| formula | space group | method | remark | cell volume V (8 atoms) [Å³] | volume per atom [Å³] |
|---|---|---|---|---|---|
| CuInTe$_{2}$ | #31 | mBEEF | doubtful: the cell isn't fully relaxed | 242.4 | 30.30 |